Calculated properties

| crystal | space group | theory | result |
|---|---|---|---|
| SrAg2O4 | I41/a, tetragonal | r²SCANh | conventional cell volume (28 atoms) 381.6 Å³ |
| CeNi(PO4)2 | P-3m1 | r²SCAN+U | conventional cell volume 146.8 Å³; number of formula units Z 1 |
| Mn3PtO8 | R-3m, rhombohedral | r²SCAN+U+rVV10 | cell volume V (hexagonal axes, Z = 3) 389.9 Å³; volume per atom 10.83 Å³ |
| PtCu2 | P-3m1, trigonal | DFT-HSE06 | unit cell volume (Z = 1) 39.74 Å³ |
| GdPtPO | P4/nmm | DFT-r2SCAN | unit cell volume 132.2 Å³; number of atoms in the cell 8; volume per atom 16.53 Å³ |
| InGaNSb | R3m | DFT-PBEsol | unit-cell volume (hexagonal axes) 256.0 Å³; number of atoms in the cell 12 |
| AlTaN2 | P63mc, hexagonal | DFT-r2SCAN | unit-cell volume (Z = 2) 84.72 Å³ |
| Ti6Ga2P | P-62m, hexagonal | DFT-r2SCAN | unit cell volume (9 atoms) 143.0 Å³; volume per atom 15.89 Å³ |
| LuThTaO6 | P-6, hexagonal | DFT-r2SCAN | cell volume V (Z = 1) 98.55 Å³ |
| Li5O2(OH) | P21/m, monoclinic | DFT-r2SCAN | cell volume (18 atoms) 146.2 Å³; volume per atom 8.120 Å³ |
| Al5InGa2Sb4As4 | P1 | DFT-PBEsol | volume of the unit cell 432.2 Å³; number of formula units Z 1 |
| NiAu6 | R-3m, rhombohedral | DFT-PBEsol | unit cell volume (hexagonal axes, 21 atoms) 339.6 Å³ |